Crystal  Symmetry  Method  dNN(Sr–P) [angstrom]  dNN(Sr–At) [angstrom]
Sr2PAt  R-3m, #166  r2SCAN+rVV10  3.02  3.59